DFT results

| compound | symmetry | system | method | remark | result |
|---|---|---|---|---|---|
| Co3Hf2Y | P4/mmm, no. 123 | - | DFT-r2SCAN | - | absolute local spin moment on Y including SOC 0.17 μB; absolute local spin moment on Hf including SOC 0.22 μB; absolute local spin moment on Co including SOC 1.33 μB; total spin moment M_spin with spin–orbit coupling (SOC) 2.37 μB per formula unit |
| B2Ir2Zn | I4/mmm, no. 139 | - | DFT-r2SCAN | - | ρλ along the worst axis 127 ×10⁻¹⁶ Ω m² |
| CI2Sc2 | R-3m, no. 166 | carriers: electrons, level: amset-hse06, length: 12, thickness: 3, oxide: 0.7, gates: 2, supply: 0.6, off: -8, mobility: 40 | a transistor's simulation (drift-diffusion, with an input set by hand) | with a chosen input; with a gap too narrow to bar tunnelling | on-state current of the n-type transistor 376 μA/μm; n-FET subthreshold swing 77 mV per decade; n-MOSFET drain-induced barrier lowering 102 mV/V |
| In2TeSe2 | I41md | - | r²SCAN+rVV10 and r²SCAN | - | C11 38.9 GPa; C12 9.6 GPa; C13 9.1 GPa; C33 30.6 GPa; C44 12.8 GPa; C66 6.9 GPa |
| SSc2Se | P6_3/mmc, no. 194 | - | DFT-r2SCAN | - | bare conduction-electron plasma energy Ep 2.62 eV; lowest bare plasma energy over all polarisations 1.68 eV; first (lowest) plasmon energy 19.48 eV; −ε1/ε2 at 633 nm 0.67; solar-weighted absorptance of an optically thick sample 43 %; VLT (10 nm film) 48 % |
| C7H4CuNS2 | I-4, no. 82 | - | r²SCAN+rVV10 | - | EFG Vzz (N) -4.19 ×10²¹ V/m²; η of the EFG at N 0.91; N NQCC (absolute value) 2.07 MHz; highest ν_NQR(N) 2.02 MHz; EFG Vzz (Cu) 9.95 ×10²¹ V/m²; η of the EFG at Cu 0.50 |
| HfNbTe4 | C2/m, no. 12 | - | r²SCAN+rVV10 | - | orbital-resolved DOS at EF for Hf 5d (eV⁻¹ per Hf atom) 0.49; orbital-resolved DOS at EF for Nb 4d (eV⁻¹ per Nb atom) 1.59; orbital-resolved DOS at EF for Te 5s (eV⁻¹ per Te atom) 0.011; orbital-resolved DOS at EF for Te 5p (eV⁻¹ per Te atom) 0.22 |
| CdMgSTe | I-4m2, no. 119 | at 2 GPa | DFT-HSE06 | - | calculated E_gap 0.00 eV |